{"formula": "BaMg2MnSe4", "sg": "Cmcm", "xc": "r2SCAN+rVV10", "electron occupation of the 5p subshell per barium atom": 6.0, "occupied Ba 5p band center relative to the valence band maximum [eV]": -12.61, "electron occupation of the 3d subshell per manganese atom": 5.4, "occupied Mn 3d band center relative to the valence band maximum [eV]": -2.58, "electron occupation of the 4p subshell per selenium atom": 5.3, "occupied Se 4p band center relative to the valence band maximum [eV]": -2.20}
{"formula": "C24H22Cl2N4O6", "sg": "P-1", "xc": "r2SCAN+rVV10", "electron occupation of the 2p subshell per nitrogen atom": 3.3, "occupied N 2p band center relative to the valence band maximum [eV]": -6.52, "electron occupation of the 3p subshell per chlorine atom": 5.1, "occupied Cl 3p band center relative to the valence band maximum [eV]": -3.64}
{"formula": "La4Pt2Ag5", "sg": "P2/m", "xc": "DFT-r2SCAN", "electron occupation of the 4d subshell per silver atom": 9.8, "Ag 4d-band center vs. EF (occupied states) [eV]": -5.03}
{"formula": "Cu2InAlTe4", "sg": "I-42m", "xc": "r2SCAN+rVV10", "electron occupation of the 5s subshell per tellurium atom": 1.7, "occupied Te 5s band center relative to the valence band maximum [eV]": -11.78, "electron occupation of the 5p subshell per tellurium atom": 4.5, "occupied Te 5p band center relative to the valence band maximum [eV]": -3.32}
{"formula": "Ag3Mg(AsO4)2", "sg": "P1", "xc": "DFT-r2SCAN", "electron occupation of the 2p subshell per oxygen atom": 5.0, "occupied O 2p band center relative to the valence band maximum [eV]": -3.39}
{"formula": "C20H20N4", "sg": "P-1", "xc": "r2SCAN+rVV10", "electron occupation of the 2p subshell per carbon atom": 2.8, "occupied C 2p band center relative to the valence band maximum [eV]": -5.20, "electron occupation of the 1s subshell per hydrogen atom": 0.7, "occupied H 1s band center relative to the valence band maximum [eV]": -5.67, "electron occupation of the 2p subshell per nitrogen atom": 3.5, "occupied N 2p band center relative to the valence band maximum [eV]": -3.70}
{"formula": "FrCu2F6", "sg": "I41/amd", "xc": "DFT-r2SCAN", "electron occupation of the 3d subshell per copper atom": 8.9, "Cu 3d-band center vs. EF (occupied states) [eV]": -3.77, "electron occupation of the 2p subshell per fluorine atom": 5.7, "F 2p-band center vs. EF (occupied states) [eV]": -4.24}
{"formula": "NaY2PaS6", "sg": "R3", "xc": "r2SCAN+rVV10", "electron occupation of the 4d subshell per yttrium atom": 1.7, "electron occupation of the 6d subshell per protactinium atom": 2.7, "electron occupation of the 5f subshell per protactinium atom": 1.7, "occupied Pa 5f band center relative to the valence band maximum [eV]": -0.74, "electron occupation of the 3p subshell per sulfur atom": 4.6, "occupied S 3p band center relative to the valence band maximum [eV]": -1.29}
{"formula": "RbCrSn2Cl8", "sg": "P-1", "xc": "r2SCAN+U+rVV10", "electron occupation of the 4p subshell per rubidium atom": 6.0, "occupied Rb 4p band center relative to the valence band maximum [eV]": -9.52, "electron occupation of the 3d subshell per chromium atom": 4.5, "occupied Cr 3d band center relative to the valence band maximum [eV]": -2.79, "electron occupation of the 5s subshell per tin atom": 1.9, "occupied Sn 5s band center relative to the valence band maximum [eV]": -4.35}
{"formula": "Pd3AuZn4", "sg": "P4/mmm", "xc": "DFT-r2SCAN", "electron occupation of the 4d subshell per palladium atom": 9.6, "Pd 4d-band center vs. EF (occupied states) [eV]": -3.39, "electron occupation of the 5d subshell per gold atom": 9.8, "Au 5d-band center vs. EF (occupied states) [eV]": -5.15, "electron occupation of the 3d subshell per zinc atom": 10, "Zn 3d-band center vs. EF (occupied states) [eV]": -7.63}
{"formula": "La5Sn2O12", "sg": "C2/m", "xc": "DFT-r2SCAN", "electron occupation of the 5d subshell per lanthanum atom": 1.1, "La 5d-band center vs. EF (occupied states) [eV]": -1.68, "electron occupation of the 4f subshell per lanthanum atom": 0.2, "La 4f-band center vs. EF (occupied states) [eV]": -0.89, "electron occupation of the 5s subshell per tin atom": 0.7, "Sn 5s-band center vs. EF (occupied states) [eV]": -5.68}
{"formula": "C3H8N4O2", "sg": "P21/c", "xc": "r2SCAN+rVV10", "electron occupation of the 2p subshell per nitrogen atom": 3.2, "occupied N 2p band center relative to the valence band maximum [eV]": -4.90}
{"formula": "Cs2Zn4V4O15", "sg": "C2/c", "xc": "DFT-r2SCAN", "electron occupation of the 5p subshell per cesium atom": 6.0, "occupied Cs 5p band center relative to the valence band maximum [eV]": -5.81, "electron occupation of the 3d subshell per zinc atom": 9.9, "occupied Zn 3d band center relative to the valence band maximum [eV]": -4.05, "electron occupation of the 3d subshell per vanadium atom": 3.0, "occupied V 3d band center relative to the valence band maximum [eV]": -2.94}
{"formula": "BaMg2Ga2", "sg": "I4/mmm", "xc": "DFT-r2SCAN", "electron occupation of the 5p subshell per barium atom": 6.0, "Ba 5p-band center vs. EF (occupied states) [eV]": -13.48, "electron occupation of the 4s subshell per gallium atom": 1.5, "Ga 4s-band center vs. EF (occupied states) [eV]": -6.02, "electron occupation of the 4p subshell per gallium atom": 3.2, "Ga 4p-band center vs. EF (occupied states) [eV]": -1.58}
{"formula": "Sr2MnO3Cl", "sg": "P4/nmm", "xc": "r2SCAN+U", "electron occupation of the 3d subshell per manganese atom": 5.0, "Mn 3d-band center vs. EF (occupied states) [eV]": -3.97, "electron occupation of the 2p subshell per oxygen atom": 5.2, "O 2p-band center vs. EF (occupied states) [eV]": -3.03, "electron occupation of the 3p subshell per chlorine atom": 5.7, "Cl 3p-band center vs. EF (occupied states) [eV]": -3.98}
{"formula": "YCoZn", "sg": "C2/m", "xc": "DFT-r2SCAN", "electron occupation of the 4d subshell per yttrium atom": 2.4, "Y 4d-band center vs. EF (occupied states) [eV]": -2.07, "electron occupation of the 3d subshell per cobalt atom": 7.9, "Co 3d-band center vs. EF (occupied states) [eV]": -1.97, "electron occupation of the 3d subshell per zinc atom": 9.9, "Zn 3d-band center vs. EF (occupied states) [eV]": -7.32}
{"formula": "LaPt5Sb", "sg": "R-3", "xc": "DFT-r2SCAN", "electron occupation of the 5d subshell per lanthanum atom": 2.1, "La 5d-band center vs. EF (occupied states) [eV]": -3.34, "electron occupation of the 4f subshell per lanthanum atom": 0.2, "La 4f-band center vs. EF (occupied states) [eV]": -2.07, "electron occupation of the 5d subshell per platinum atom": 9.0, "Pt 5d-band center vs. EF (occupied states) [eV]": -3.21}
{"formula": "Fr2TaSCl5", "sg": "I4mm", "xc": "r2SCAN+rVV10", "electron occupation of the 5d subshell per tantalum atom": 3.4, "electron occupation of the 3p subshell per sulfur atom": 4.6, "occupied S 3p band center relative to the valence band maximum [eV]": -0.80, "electron occupation of the 3p subshell per chlorine atom": 5.5, "occupied Cl 3p band center relative to the valence band maximum [eV]": -2.00}
{"formula": "Hf4InAlC2", "sg": "P-3m1", "xc": "DFT-r2SCAN", "electron occupation of the 3p subshell per aluminum atom": 2.2, "Al 3p-band center vs. EF (occupied states) [eV]": -2.20, "electron occupation of the 2p subshell per carbon atom": 3.3, "C 2p-band center vs. EF (occupied states) [eV]": -3.56}
{"formula": "Nb2PdTe5", "sg": "C2/m", "xc": "r2SCAN+rVV10", "electron occupation of the 4d subshell per palladium atom": 9.3, "Pd 4d-band center vs. EF (occupied states) [eV]": -2.97, "electron occupation of the 4d subshell per niobium atom": 4.3, "Nb 4d-band center vs. EF (occupied states) [eV]": -2.46, "electron occupation of the 5s subshell per tellurium atom": 1.8, "Te 5s-band center vs. EF (occupied states) [eV]": -11.45}
{"formula": "Ca2Pd4Ge3Sb", "sg": "P-4m2", "xc": "DFT-r2SCAN", "electron occupation of the 5s subshell per antimony atom": 1.6, "Sb 5s-band center vs. EF (occupied states) [eV]": -9.83, "electron occupation of the 5p subshell per antimony atom": 3.5, "Sb 5p-band center vs. EF (occupied states) [eV]": -3.70}
{"formula": "ordered ScIn0.75Al0.25", "sg": "P4/mmm", "xc": "DFT-r2SCAN", "electron occupation of the 3d subshell per scandium atom": 1.9, "Sc 3d-band center vs. EF (occupied states) [eV]": -1.48, "electron occupation of the 5s subshell per indium atom": 1.1, "In 5s-band center vs. EF (occupied states) [eV]": -5.94, "electron occupation of the 5p subshell per indium atom": 2.4, "In 5p-band center vs. EF (occupied states) [eV]": -2.58}
{"formula": "Sc4PdPt2Ag", "sg": "R-3m", "xc": "DFT-r2SCAN", "electron occupation of the 4d subshell per silver atom": 9.7, "Ag 4d-band center vs. EF (occupied states) [eV]": -5.67}
{"formula": "CuN2F2", "sg": "C2/m", "xc": "r2SCAN+rVV10", "electron occupation of the 3d subshell per copper atom": 9.1, "occupied Cu 3d band center relative to the valence band maximum [eV]": -1.78, "electron occupation of the 2p subshell per nitrogen atom": 3.0, "occupied N 2p band center relative to the valence band maximum [eV]": -4.69, "electron occupation of the 2p subshell per fluorine atom": 5.7, "occupied F 2p band center relative to the valence band maximum [eV]": -3.99}
{"formula": "MnRh3In2", "sg": "Cmmm", "xc": "DFT-r2SCAN", "electron occupation of the 3d subshell per manganese atom": 5.4, "Mn 3d-band center vs. EF (occupied states) [eV]": -2.78, "electron occupation of the 4d subshell per rhodium atom": 8.5, "Rh 4d-band center vs. EF (occupied states) [eV]": -2.36, "electron occupation of the 5s subshell per indium atom": 1.0, "In 5s-band center vs. EF (occupied states) [eV]": -6.72}
{"formula": "Sr2RhCu3As4", "sg": "P-4m2", "xc": "DFT-r2SCAN", "electron occupation of the 4d subshell per rhodium atom": 8.5, "Rh 4d-band center vs. EF (occupied states) [eV]": -2.40, "electron occupation of the 3d subshell per copper atom": 9.7, "Cu 3d-band center vs. EF (occupied states) [eV]": -3.40, "electron occupation of the 4s subshell per arsenic atom": 1.7, "As 4s-band center vs. EF (occupied states) [eV]": -11.41}
{"formula": "Li2CuCdF6", "sg": "C2/c", "xc": "r2SCAN+U", "electron occupation of the 3d subshell per copper atom": 9.1, "occupied Cu 3d band center relative to the valence band maximum [eV]": -2.71, "electron occupation of the 4d subshell per cadmium atom": 10, "occupied Cd 4d band center relative to the valence band maximum [eV]": -5.81, "electron occupation of the 2p subshell per fluorine atom": 5.8, "occupied F 2p band center relative to the valence band maximum [eV]": -2.59}
{"formula": "C6H6As2Cl4N2", "sg": "P-1", "xc": "r2SCAN+rVV10", "electron occupation of the 2p subshell per carbon atom": 2.8, "occupied C 2p band center relative to the valence band maximum [eV]": -4.67, "electron occupation of the 1s subshell per hydrogen atom": 0.7, "occupied H 1s band center relative to the valence band maximum [eV]": -5.09, "electron occupation of the 4s subshell per arsenic atom": 1.7, "occupied As 4s band center relative to the valence band maximum [eV]": -8.91}
{"formula": "SrZrTe4", "sg": "Cmcm", "xc": "r2SCAN+rVV10", "electron occupation of the 4d subshell per zirconium atom": 2.9, "Zr 4d-band center vs. EF (occupied states) [eV]": -2.37, "electron occupation of the 5s subshell per tellurium atom": 1.8, "Te 5s-band center vs. EF (occupied states) [eV]": -10.69, "electron occupation of the 5p subshell per tellurium atom": 4.6, "Te 5p-band center vs. EF (occupied states) [eV]": -2.20}
{"formula": "Y2IrGa3", "sg": "P63/mmc", "xc": "DFT-r2SCAN", "electron occupation of the 4p subshell per gallium atom": 2.3, "Ga 4p-band center vs. EF (occupied states) [eV]": -3.63}
{"formula": "Ba2PaScAs4", "sg": "P2/m", "xc": "r2SCAN+rVV10", "electron occupation of the 5p subshell per barium atom": 6.0, "occupied Ba 5p band center relative to the valence band maximum [eV]": -13.17, "electron occupation of the 6d subshell per protactinium atom": 2.9, "electron occupation of the 5f subshell per protactinium atom": 1.6, "occupied Pa 5f band center relative to the valence band maximum [eV]": -1.04, "electron occupation of the 3d subshell per scandium atom": 1.6}
{"formula": "Ba2TiTe4", "sg": "P21/m", "xc": "r2SCAN+rVV10", "electron occupation of the 5p subshell per barium atom": 6.0, "occupied Ba 5p band center relative to the valence band maximum [eV]": -13.12, "electron occupation of the 3d subshell per titanium atom": 2.8, "occupied Ti 3d band center relative to the valence band maximum [eV]": -1.62, "electron occupation of the 5s subshell per tellurium atom": 1.8, "occupied Te 5s band center relative to the valence band maximum [eV]": -10.08}